{"formula": "ZnAl₄As₄Se", "sg": "R3m", "xc": "HSE06", "computed lowest direct bandgap [eV]": 2.44, "density ρ [g/cc]": 3.98, "energy relative to competing phases [meV/atom]": 5}
{"formula": "Ag₂AsO₄", "sg": "Fddd", "xc": "r2SCAN", "ρλ product along the least favorable axis [×10⁻¹⁶ Ω m²]": 201, "spin polarization of the current [%]": -100}
{"formula": "double perovskite Sr₂ZnUO₆", "xc": "r2SCAN", "bulk modulus B0 [GPa]": 127}
{"formula": "Cu₃NbSe₃S", "sg": "R3m", "case": "at 600 K", "xc": "r2SCAN", "50% thermal conductivity accumulation frequency [cm^-1]": 40, "90% thermal conductivity accumulation frequency [cm^-1]": 67}
{"formula": "SrPtCuSb₂", "sg": "P4/nmm", "case": "statistically disordered mixed crystal", "xc": "r2SCAN", "remark": "The cell didn't keep the structure that is given, since the atoms of one kind of site moved 0.24 Å together, so its values are those of a distorted form", "volume [A^3/atom]": 22.9}
{"formula": "GaCr₃TiSe₈", "sg": "R3m", "case": "at 300 K", "xc": "r2SCAN", "lattice thermal conductivity (κl) along [100] [W/m·K]": 8.5, "lattice thermal conductivity along the b axis [W/m·K]": 8.5, "κL along c [W/m·K]": 7.6}
{"formula": "CdAgCu", "sg": "I4mm", "xc": "HSE06", "computed VBM–CBM gap [eV]": 0.00}
{"formula": "KHo(SO₄)₂·H₂O", "sg": "P2₁/c", "xc": "r2SCAN", "conduction-band effective mass along b [mₑ]": 0.57, "electron m* (∥ c) [mₑ]": 0.57, "me* (⊥ bc) [mₑ]": 0.59}
{"formula": "Y2Te3", "sg": "R-3m", "xc": "r²SCAN+D4", "density ρ [g/cc]": 5.32}
{"formula": "AgCuSe2", "sg": "P21/c", "case": "(021) surface", "xc": "r2SCAN", "surface energy [J/m2]": 0.27}
{"formula": "Fm-3m CoSi2(111) on P63/mmc Zr2N2S(0001)", "xc": "r²SCAN+rVV10", "shortest interatomic distance across the interface [Å]": 1.80, "interfacial dipole [eV]": 0.76}
{"formula": "LaCu₅", "sg": "F4̄3m", "xc": "PBEsol", "mean density of states in a window of roughly ±0.2 eV centred on EF [states/eV per atom]": 0.491, "arithmetic mean of the Voigt and Reuss shear moduli [GPa]": 32.34, "Young's modulus (Voigt–Reuss–Hill average) [GPa]": 88.64, "C11 [GPa]": 159.2, "C12 [GPa]": 91.61, "C44 [GPa]": 31.39}
{"formula": "Nb₄Mo₃Ru", "sg": "Pmmm", "xc": "r2SCAN", "elastic constant C11 [GPa]": 413, "elastic constant C12 [GPa]": 143, "elastic constant C13 [GPa]": 138, "elastic constant C22 [GPa]": 353, "elastic constant C23 [GPa]": 199, "elastic constant C33 [GPa]": 352}
{"formula": "LaAuAgGe₂", "sg": "I4̄m2", "xc": "MACE-MPA-0 (machine-learned potential)", "remark": "without LO-TO splitting", "ω_max(Γ) [cm^-1]": 231}
{"formula": "SiNF", "sg": "Pmn21", "case": "at 300 K", "xc": "r²SCAN+rVV10", "size of cubic forces relative to harmonic forces in per cent for classical thermal motion": 12, "percentage of the inverse lifetime of heat-carrying phonons due to four-phonon collisions": 16, "percentage contribution of tunneling to thermal conductivity": 0.00}
{"formula": "grossular (Ca₃Al₂Si₃O₁₂)", "case": "P_Si, in the growth that favours it most", "xc": "r²SCAN with HSE06 band edges", "ΔEf(q = +1) with the Fermi energy at the VBM [eV]": -3.43, "ΔEf(q = -1) with the Fermi energy at the VBM [eV]": 8.74}